compound; symmetry; method; result
Tl2CoGeO6; R3; r2SCAN+U; conventional cell volume (hexagonal axes, Z = 3) 343.8 Å³
Na3O3SV; R3c, rhombohedral; r2SCAN meta-GGA; cell volume V (hexagonal axes, 48 atoms) 763.2 Å³